| Compound | Space group | Functional | Result |
|---|---|---|---|
| Zr2MoHfSe8 | C2/m, #12 | r2SCAN+rVV10 | volume of the conventional unit cell (24 atoms) 575.3 Å³ |
| V3Al2MgO8 | R-3m, #166 | r2SCAN | volume of the conventional unit cell (hexagonal axes, Z = 3) 416.6 Å³ |
| In3P2As | Pmm2, #25 | PBEsol | volume of the conventional unit cell 315.6 Å³; number of atoms in the cell 12 |
| InSc5N6 | C2/m, #12 | PBEsol | volume of the conventional unit cell (24 atoms) 272.8 Å³ |
| Al2Cu2HTe4 | P1, #1 | r2SCAN | volume of the conventional unit cell 231.6 Å³; number of formula units Z 1 |
| In2Pt4Ti3ZrSb2 | C2, #5 | r2SCAN | volume of the conventional unit cell 486.6 Å³; number of formula units Z 2; volume per atom 20.28 Å³ |
| Ba2ZrTe2Se2 | I4/mmm | r2SCAN+rVV10 | volume of the conventional unit cell 472.2 Å³; number of atoms in the cell 14 |
| zirconium diselenide | Fm-3m, #225 | PBEsol | volume of the conventional unit cell (Z = 4) 275.0 Å³; volume per atom 22.92 Å³ |
| ZnKRbSe | F-43m, #216 | AM05 | volume of the conventional unit cell (Z = 4) 491.9 Å³ |
| BiSnAu2In | C2/m, #12 | MACE-MPA-0 (machine-learned potential) | volume of the conventional unit cell 522.5 Å³; number of atoms in the cell 20 |
| Al4AgCuCo2 | C222, #21 | r2SCAN | volume of the conventional unit cell 206.8 Å³; number of formula units Z 2; volume per atom 12.92 Å³ |
| Tb4Si2O7S3 | I41/amd, #141 | r2SCAN | volume of the conventional unit cell 1871 Å³; number of atoms in the cell 128; volume per atom 14.62 Å³ |
| RhCo2Mn3As3 | Amm2, #38 | r2SCAN | volume of the conventional unit cell 249.1 Å³; number of atoms in the cell 18 |
| SnScSbTe4 | F222, #22 | PET-OMat-S (machine-learned potential) | volume of the conventional unit cell (Z = 4) 917.2 Å³; volume per atom 32.76 Å³ |
| Cu4NiZr | F-43m, #216 | r2SCAN | volume of the conventional unit cell 311.0 Å³; number of atoms in the cell 24 |
| VTh2N3 | Immm, #71 | r2SCAN | volume of the conventional unit cell (Z = 2) 177.6 Å³ |